Calculated properties

| Crystal | Space group | Theory | Remark | Result |
|---|---|---|---|---|
| HfZrTi6N8 | Fm-3m | DFT-r2SCAN | - | density 6.82 g/cm³; energy above competing phases 63 meV/atom; cohesive energy 6.79 eV/atom; states at Fermi level 0.44 per eV per atom |
| rhombohedral NiTa8C4S8 | R-3m | DFT-r2SCAN | - | density 9.35 g/cm³; energy above competing phases 18 meV/atom; cohesive energy 6.84 eV/atom; states at Fermi level 0.21 per eV per atom |
| tetragonal LiCaPaF8 | I-4 | DFT-r2SCAN | - | density 4.74 g/cm³; energy above competing phases 0 meV/atom; cohesive energy 5.50 eV/atom |
| monoclinic GdCu3O3 | P2/c | DFT-r2SCAN | - | density 6.75 g/cm³; energy above competing phases 35 meV/atom; cohesive energy 5.09 eV/atom |
| amorphous Sb48Ge12Te40 | - | r2SCAN+rVV10 | a learned potential made the glass | density 5.89 g/cm³ |
| tetragonal ordered Ga0.75Al0.25P | I-42m | DFT-r2SCAN | - | density 3.68 g/cm³; energy above competing phases 3 meV/atom; cohesive energy 3.79 eV/atom |
| orthorhombic Ir2C | Pnnm | DFT-PBEsol | - | density 18.35 g/cm³; mean distance to the nearest neighbour 2.041 Å; lattice constant a 4.682 Å; lattice constant b 4.819 Å; lattice constant c 3.180 Å; mean distance from the Ir site to its 3 nearest neighbours 2.086 Å |
| half-Heusler YPdBi | - | DFT-r2SCAN | - | density 8.99 g/cm³; energy above competing phases -144 meV/atom; cohesive energy 4.55 eV/atom |